| crystal | space group | theory | remark | result |
|---|---|---|---|---|
| FeMn₂O₄ | I4₁/amd | DFT (r2SCAN) | - | cell volume (Z = 4) 300.4 Å³ |
| InLuF₆ | P2₁/m | DFT (r2SCAN) | - | cell volume (16 atoms) 185.4 Å³ |
| Pa₂PN₅ | C2/c | DFT (r2SCAN) | - | cell volume 871.0 Å³; number of formula units Z 8 |
| antifluorite dilithium selenide | - | LAK | - | cell volume (12 atoms) 218.6 Å³ |
| NiPdLa₄O₈ | C2/m | DFT-PBE | not the ground state | cell volume (28 atoms) 421.8 Å³; volume per atom 15.07 Å³ |
| CaBa₂TeO₆ | I4/m | DFT (LDA) | - | cell volume 285.5 Å³; number of atoms in the cell 20 |
| TlHfSc₂ | P4/mmm | HISS | - | cell volume (Z = 1) 93.35 Å³; volume per atom 23.34 Å³ |
| W₂TiHfSi₄ | Pmm2 | DFT-PBE | - | cell volume 125.6 Å³; number of formula units Z 1; volume per atom 15.70 Å³ |
| Mo₆W | R-3m | r2SCAN+D3(BJ) | - | cell volume (hexagonal axes, Z = 3) 325.2 Å³ |
| CrNbCN | P3m1 | DFT-PBE | - | cell volume 39.59 Å³; number of atoms in the cell 4; volume per atom 9.896 Å³ |
| Ge2BiSbTe5 | Cm | r2SCAN0 | - | cell volume (Z = 2) 586.1 Å³ |
| Ni₃OF₅ | P2₁ | r2SCAN+U | - | cell volume 198.5 Å³; number of atoms in the cell 18 |
| SnRh₆W | P4/mmm | DFT (r2SCAN) | - | cell volume 116.7 Å³; number of atoms in the cell 8; volume per atom 14.59 Å³ |
| rocksalt cadmium(II) oxide | - | DFT (LDA) | - | cell volume 100.5 Å³; number of formula units Z 4 |
| Sn₃In₂Cu₃ | R-3m | DFT (LDA) | - | cell volume (hexagonal axes) 468.9 Å³; number of formula units Z 3 |
| Hf2NbIn | Cmcm | DFT (r2SCAN) | - | cell volume 330.1 Å³; number of formula units Z 4; volume per atom 20.63 Å³ |
| Al₇BeEr₈O₂₄ | P1 | r2SCAN0 | - | cell volume 395.2 Å³; number of atoms in the cell 40 |
| Fe₃CaO₆ | C2/m | DFT (r2SCAN) | - | cell volume (Z = 2) 242.0 Å³ |
| SnSi3C4 | Amm2 | PET-OMat-S (machine-learned potential) | - | cell volume 190.1 Å³; number of atoms in the cell 16 |
| In6N5P | P3m1 | PBE+D3(BJ) | - | cell volume (Z = 1) 208.2 Å³ |
| Li₂SnF₆ (lithium hexafluorostannate) | P-31m | DFT (r2SCAN) | - | cell volume (9 atoms) 95.58 Å³; volume per atom 10.62 Å³ |
| LiHg2TlS4 | I-42m | TM | - | cell volume (16 atoms) 392.0 Å³; volume per atom 24.50 Å³ |
| GaInS₃ | R3c | PET-OMat-S (machine-learned potential) | - | cell volume (hexagonal axes) 624.6 Å³; number of formula units Z 6 |
| NiSiP | P21/c | DFT (r2SCAN) | - | cell volume (12 atoms) 161.0 Å³; volume per atom 13.42 Å³ |